Simulation summary

Calculations on P1 Rh1 Y1 (P$\bar{6}$m2) with r²SCAN yield a field gradient Vzz (Y) of -1.85 ×10²¹ V/m², a field gradient's asymmetry (Y) of 0.00, a field gradient Vzz (Rh) of 10.8 ×10²¹ V/m², a field gradient's asymmetry (Rh) of 0.00, a field gradient Vzz (P) of -0.22 ×10²¹ V/m² and a field gradient's asymmetry (P) of 0.00.
Calculations on U2Se3S (C2/m) with r2SCAN+rVV10 yield a field gradient Vzz (S) of -1.18 ×10²¹ V/m², a field gradient's asymmetry (S) of 0.25, a quadrupole coupling size (S) of 1.97 MHz and a highest NQR line (S) of 0.996 MHz.
With r2SCAN+rVV10, we obtain for Cl1 K6 O3 (P2$_{1}$/m) a field gradient Vzz (Cl) of 0.63 ×10²¹ V/m², a field gradient's asymmetry (Cl) of 0.32, a quadrupole coupling size (Cl) of 1.24 MHz and a highest NQR line (Cl) of 0.628 MHz.
Calculations on Al1 O8 Ta1 W2 (P2/c) with r2SCAN+U yield a field gradient Vzz (Al) of 0.75 ×10²¹ V/m², a field gradient's asymmetry (Al) of 0.31, a quadrupole coupling size (Al) of 2.66 MHz, a highest NQR line (Al) of 0.783 MHz, a field gradient Vzz (Ta) of -7.87 ×10²¹ V/m² and a field gradient's asymmetry (Ta) of 0.64.
With r2SCAN+rVV10, we obtain for Cu1 Se1 Te2 Tl1 Zr1 (Cmcm) a field gradient Vzz (Se) of 4.73 ×10²¹ V/m² and a field gradient's asymmetry (Se) of 0.56.
Calculations on Cd1 K2 O4 Zn2 (C2/m) with r²SCAN yield a field gradient Vzz (Zn) of 6.44 ×10²¹ V/m², a field gradient's asymmetry (Zn) of 0.34, a quadrupole coupling size (Zn) of 19.0 MHz and a highest NQR line (Zn) of 5.57 MHz.
Calculations on BaLaSn3 (Cmcm) with r²SCAN yield a field gradient Vzz (Ba) of -4.11 ×10²¹ V/m², a field gradient's asymmetry (Ba) of 0.34, a quadrupole coupling size (Ba) of 23.5 MHz, a highest NQR line (Ba) of 12.0 MHz, a field gradient Vzz (La) of 2.63 ×10²¹ V/m² and a field gradient's asymmetry (La) of 0.30.
Calculations on Cu1 La1 O6 Sb1 Sr1 (Pc) with r2SCAN+U yield a field gradient Vzz (Sr) of -4.46 ×10²¹ V/m², a field gradient's asymmetry (Sr) of 0.26, a quadrupole coupling size (Sr) of 32.9 MHz, a highest NQR line (Sr) of 5.45 MHz, a field gradient Vzz (La) of -9.14 ×10²¹ V/m² and a field gradient's asymmetry (La) of 0.27.
With r²SCAN, we obtain for Mg4Ga5Al2 (P2/m) a field gradient Vzz (Al) of 1.17 ×10²¹ V/m², a field gradient's asymmetry (Al) of 0.80, a quadrupole coupling size (Al) of 4.16 MHz and a highest NQR line (Al) of 1.14 MHz.
With r²SCAN, we obtain for Fe1 Mn4 Rh5 (P4/mmm) a field gradient Vzz (Fe) of 0.49 ×10²¹ V/m² and a field gradient's asymmetry (Fe) of 0.00.
Calculations on Rh4GaSi3 (R3) with r²SCAN yield a field gradient Vzz (Ga) of -4.65 ×10²¹ V/m², a field gradient's asymmetry (Ga) of 0.00, a quadrupole coupling size (Ga) of 19.2 MHz, a highest NQR line (Ga) of 9.60 MHz, a field gradient Vzz (Si) of -2.80 ×10²¹ V/m² and a field gradient's asymmetry (Si) of 0.04.
Calculations on Ca2Si8PoO20 (I422) with r²SCAN yield a field gradient Vzz (Ca) of -5.48 ×10²¹ V/m², a field gradient's asymmetry (Ca) of 0.70, a quadrupole coupling size (Ca) of 5.41 MHz, a highest NQR line (Ca) of 1.10 MHz, a field gradient Vzz (Si) of -3.02 ×10²¹ V/m² and a field gradient's asymmetry (Si) of 0.51.